r2SCAN predicts that Ni4PdCo2Mn (space group Pmmm) (remark: another spin order may be lower) has a magnetic moment of 10.44 μB/formula unit.

HSE06 predicts that CrCoY2O6 (space group R-3) (remark: another spin order may be lower) has a magnetic moment of 3.0 μB per formula unit.

r2SCAN gives Ti6AlC2H (space group R3m) a net magnetic moment of 0.00 μB/formula unit.

LDA predicts that NiFe3Co4 (space group P-4m2) (remark: doubtful; another spin order may be lower) has a total magnetic moment per formula unit of 6.30 μB.

PBEsol predicts that NiCoAl5 (space group R3m) (remark: another spin order may be lower) has a total spin moment of 0.52 μB per formula unit.

r2SCAN predicts that Zn15Ag2Na2 (space group R-3m) has a net magnetic moment of 0.00 μB/formula unit.

r2SCAN predicts that ZnSmPO (space group R-3m) (remark: 4f moments left out) has a total magnetic moment per formula unit of 0.00 μB.

PBE gives In3Mg (space group Pm-3m) a net moment per formula unit of 0.00 μB.

r2SCAN+U gives Cs2RbCrO4 (space group P21) (remark: the magnetic order is undecided) a total magnetic moment per formula unit of 1.00 μB.

vdW-DF3-opt2 predicts that Ga2Mg2SeS4 (space group P-3m1) has a magnetic moment of 0.00 μB per formula unit.

r2SCAN gives Ir2Ti2La (space group I4/mmm) a total spin moment per formula unit of 0.00 μB.

WC gives SnFe2Si (space group P-6m2) (remark: another spin order may be lower) a total magnetic moment per formula unit of 2.37 μB.

r2SCAN predicts that NbCo6Sn3 (space group P63/m) has a net magnetic moment of 8.92 μB/formula unit.

r2SCAN gives brownmillerite-type Co2Sr2O5 (space group Ima2) (remark: the magnetic order is undecided) a total spin moment of 0.89 μB per formula unit.

r2SCAN predicts that AlCo3Ta2 (space group R-3m) has a total spin moment of 1.64 μB per formula unit.

r2SCAN predicts that Hf3Sr24GeO32 (space group Pm-3m) has a total magnetic moment of 0.00 μB/formula unit.

PBEsol predicts that C4H24Cl2N8NiO8Se4 (space group P-1) (remark: another spin order may be lower) has a total spin moment of 2.00 μB per formula unit.

PBEsol gives TaTiMgNaO6 (space group R3) a total spin moment of 0.00 μB/formula unit.

r2SCAN+rVV10 gives Sc2Mn2Se5 (space group Cm) a net moment of 0.00 μB/formula unit.

r2SCAN gives UGeTe (space group I4/mmm) a total magnetic moment of 0.00 μB per formula unit.

r2SCAN predicts that MnFe (space group P4/mmm) has a magnetic moment of 2.5 μB/formula unit.

r2SCAN predicts that YB (space group Cmcm) has a total spin moment per formula unit of 0.00 μB.

r2SCAN+U gives CsFeSiO4 (space group P31c) a magnetic moment of 0.00 μB per formula unit.

r2SCAN gives V3KO7 (space group C2/m) (remark: the magnetic order is undecided) a net moment per formula unit of 2.00 μB.